## La₄Si₂O₇S₃ (space group I4₁/amd, tetragonal)
DFT-r2SCAN results
phonon contribution to the entropy (T = 50 K): 32 J/(mol K)
phonon contribution to the entropy (T = 100 K): 107 J/(mol K)
phonon contribution to the entropy (T = 200 K): 254 J/(mol K)
phonon contribution to the entropy (T = 298 K): 368 J/(mol K)
phonon contribution to the entropy (T = 600 K): 606 J/(mol K)
phonon contribution to the entropy (T = 1000 K): 800 J/(mol K)